{"formula": "strontium hydroxide bromide", "sg": "C2/m", "xc": "DFT-r2SCAN", "density ρ [g/cm³]": 3.69, "energy above the convex hull of competing phases [meV/atom]": -59, "cohesive energy per atom [eV per atom]": 4.28}
{"formula": "Cu4PS", "sg": "P4/mmm", "xc": "DFT-r2SCAN", "density ρ [g/cm³]": 6.32, "energy above the convex hull of competing phases [meV/atom]": 40, "cohesive energy per atom [eV per atom]": 3.79, "total DOS at the Fermi energy [per eV per atom]": 0.33}
{"formula": "YNi2Zn7", "sg": "P6/mmm", "xc": "DFT-r2SCAN", "density ρ [g/cm³]": 7.46, "cohesive energy per atom [eV per atom]": 2.65, "total DOS at the Fermi energy [per eV per atom]": 0.36}
{"formula": "NbOsTaW", "sg": "Pnma", "xc": "DFT-PBE", "density ρ [g/cm³]": 16.26, "energy above the convex hull of competing phases [meV/atom]": 8, "cohesive energy per atom [eV per atom]": 8.22, "total DOS at the Fermi energy [per eV per atom]": 0.28}
{"formula": "Hg3Lu4O11Sr2", "sg": "R-3m", "xc": "DFT-r2SCAN", "density ρ [g/cm³]": 8.53, "energy above the convex hull of competing phases [meV/atom]": 39, "cohesive energy per atom [eV per atom]": 5.35}
{"formula": "LiMgP", "sg": "Fddd", "xc": "LAK", "density ρ [g/cm³]": 1.90}
{"formula": "Ba2K2S3", "sg": "I2_13", "xc": "DFT-r2SCAN", "density ρ [g/cm³]": 3.50, "cohesive energy per atom [eV per atom]": 3.95}
{"formula": "GdYbON", "sg": "R3m", "xc": "DFT-r2SCAN", "density ρ [g/cm³]": 10.36, "energy above the convex hull of competing phases [meV/atom]": -21, "cohesive energy per atom [eV per atom]": 5.92, "total DOS at the Fermi energy [per eV per atom]": 0.71}
{"formula": "AsKSSn", "sg": "P3m1", "xc": "DFT-r2SCAN", "density ρ [g/cm³]": 3.62, "energy above the convex hull of competing phases [meV/atom]": 114, "cohesive energy per atom [eV per atom]": 3.10}
{"formula": "LaLuN6W2", "sg": "Pc", "xc": "r2SCAN+rVV10", "density ρ [g/cm³]": 10.37, "energy above the convex hull of competing phases [meV/atom]": 29, "cohesive energy per atom [eV per atom]": 6.67}
{"formula": "OsSSn", "sg": "P2_1/c", "xc": "r2SCAN+rVV10", "density ρ [g/cm³]": 10.36, "energy above the convex hull of competing phases [meV/atom]": 227, "cohesive energy per atom [eV per atom]": 5.17}
{"formula": "Li2GeN2", "sg": "I-42d", "xc": "r2SCAN+rVV10", "density ρ [g/cm³]": 3.84, "cohesive energy per atom [eV per atom]": 3.99}